Simulation summary

When pyrochlore Yb2Ge2O7 is calculated with DFT-r2SCAN, the calculated min. direct gap is 0.81 eV and the calculated fundamental gap including spin–orbit effects is 0.63 eV. We ran DFT-HSE06 on CoInF6 (space group R-3) and found that its calculated min. direct gap is 4.01 eV and its calculated fundamental gap including spin–orbit effects is 4.00 eV.